[LDA (VWN)] PbGe3C2 (P3m1): DOS near EF (about ±0.2 eV) = 0.147 states/eV per atom
[r2SCAN] SrIr2GeSi (I4mm): 3p-projected electron count per Si site in the occupied bands = 2.9, barycentre of the filled part of the Si 3p band referenced to the Fermi energy = -4.21 eV
[r2SCAN] Fe2ScSi2 (Pbcm): total magnetic moment per atom = 0.00 μ_B/atom
[r2SCAN] monoclinic ZrO2 (P21/c), Ca on Zr's site next to Mg on Zr's site (remark: the host may rearrange around Ca_Zr–Mg_Zr(0); the host may rearrange around Ca_Zr(0)): association energy ((Ca_Zr–Mg_Zr)⁰ formed from Ca_Zr⁰ + Mg_Zr⁰, positive = bound) = 0.82 eV
[r²SCAN+U] Cs2Cu3TiF12 (P21/c): ΔE_hull = 0.0 meV/atom, crystal density = 4.29 g/cm^3
[r2SCAN] Ti2Mg (I4/mmm): Vzz at the Mg nucleus = -1.62 ×10²¹ V/m², electric field gradient asymmetry η at the magnesium nucleus = 0.00, absolute value of the nuclear quadrupole coupling constant of magnesium = 7.78 MHz, frequency of the uppermost Mg NQR line = 2.33 MHz, Vzz at the Ti nucleus = -1.00 ×10²¹ V/m², electric field gradient asymmetry η at the titanium nucleus = 0.00
[HSE06] IrPr3O7 (Cmcm) (remark: 4f moments left out): magnitude of the largest Ir magnetic moment within atomic spheres = 0.92 Bohr magnetons, magnitude of the largest O magnetic moment within atomic spheres = 0.13 Bohr magnetons
[r2SCAN] crystalline VWN2/ZrO2 interface (remark: a learned potential made the glass; this method failed its lab check): metal gate effective work function = 3.659 eV